## AuBaSeF in No. 67
r2SCAN meta-GGA results
mean phonon frequency (Ba): 94 cm-1
mean phonon frequency (Au): 68 cm-1
mean phonon frequency (Se): 145 cm-1
mean phonon frequency (F): 213 cm-1